Crystal & Space group & Method & Theoretical minimum direct band gap [eV] & Theoretical energy gap including spin-orbit interaction [eV] & Theoretical spin-orbit-corrected direct band-gap energy [eV] \\
\hline
Cu2CeTl2S4 & C2/m, No. 12 & HSE06 & 1.61 & 1.22 & 1.50 \\